DFT results

We ran DFT-HSE06 on an interstitial copper atom (Cu_i) in a-TeO2 (⟨…⟩ over sites) (remark: this method missed its lab check; a learned potential made the glass; only 1 of 6 sites gave a value) and found that its vertical level above valence band (charge +3 to +2) is 2.35 eV and its vertical level below conduction band (charge +3 to +2) is 1.53 eV.

We ran DFT-HSE06 on an interstitial platinum atom (Pt_i) in a-Al2O3 (⟨…⟩ over sites) (remark: this method missed its lab check; a learned potential made the glass; only 1 of 6 sites gave a value) and found that its vertical level above valence band (charge 0 to -1) is 5.94 eV and its vertical level below conduction band (charge 0 to -1) is -0.67 eV.

We ran DFT-HSE06 on holes trapped by the film itself in amorphous InGaZnO4 (mean over sites) (remark: this method missed its lab check; a learned potential made the glass; only 1 of 6 sites gave a value) and found that its vertical level above valence band (charge +1 to +2) is -0.69 eV and its vertical level below conduction band (charge +1 to +2) is 3.39 eV.

We ran DFT-HSE06 on a selenium dopant on a silicon site (SeSi) in a-Hf2Si2N2O5 (⟨…⟩ over sites) (remark: this method missed its lab check in oxides; a learned potential made the glass; only 1 of 6 sites gave a value) and found that its vertical level above valence band (charge +2 to +1) is 3.37 eV, its vertical level below conduction band (charge +2 to +1) is 0.81 eV, its vertical level above valence band (charge +1 to 0) is 2.21 eV and its vertical level below conduction band (charge +1 to 0) is 1.96 eV.

We ran DFT-HSE06 on a manganese dopant on a silicon site (MnSi) in a-Si2N2O (⟨…⟩ over sites) (remark: this method missed its lab check in oxides; a learned potential made the glass; only 2 of 6 sites gave a value) and found that its vertical level above valence band (charge 0 to +1) is -0.13 eV and its vertical level below conduction band (charge 0 to +1) is 5.01 eV.

We ran DFT-HSE06 on interstitial Cu in amorphous GeO2 (mean over sites) (remark: this method missed its lab check; a learned potential made the glass) and found that its vertical level above valence band (charge +2 to +1) is 2.78 eV, its vertical level below conduction band (charge +2 to +1) is 2.45 eV, its vertical level above valence band (charge 0 to +1) is 1.12 eV, its vertical level below conduction band (charge 0 to +1) is 4.12 eV, its vertical level above valence band (charge 0 to -1) is 5.34 eV and its vertical level below conduction band (charge 0 to -1) is -0.10 eV.

When a hafnium dopant on an aluminum site (HfAl) in a-AlN (⟨…⟩ over sites) is calculated with DFT-HSE06 (remark: this method missed its lab check in oxides; a learned potential made the glass; only 2 of 6 sites gave a value), the vertical level above valence band (charge -1 to 0) is 2.29 eV and the vertical level below conduction band (charge -1 to 0) is 1.25 eV.

When an antimony dopant on a silicon site (SbSi) in a-ZrSiO4 (⟨…⟩ over sites) is calculated with DFT-HSE06 (remark: this method missed its lab check; a learned potential made the glass), the vertical level above valence band (charge +1 to 0) is 5.07 eV, the vertical level below conduction band (charge +1 to 0) is 0.49 eV, the vertical level above valence band (charge 0 to +1) is 1.07 eV, the vertical level below conduction band (charge 0 to +1) is 4.50 eV, the vertical level above valence band (charge 0 to -1) is 4.20 eV and the vertical level below conduction band (charge 0 to -1) is 1.37 eV.